Computed values

Q: What does DFT (r2SCAN) give for a single scandium impurity atom in hexagonal Ta2GaN (P6_3/mmc, no. 194)?
A: The ΔH_sol(Sc on Ta site) is -2.06 eV, the solution energy of Sc on the Ta site at saturation is 0.52 eV and the relaxation volume of Sc on the Ta site is 1.6 Å³.